DFT results

[HSE06] orthorhombic Lu2Se2S (#70): theoretical least direct gap = 2.14 eV, theoretical band gap with spin-orbit coupling = 1.91 eV
[r2SCAN+rVV10] triclinic InGaS3 (#1): electron mass (at 4° from the normal to the ab plane) = 0.32 m_e, electron mass (across that direction) = 0.25 m_e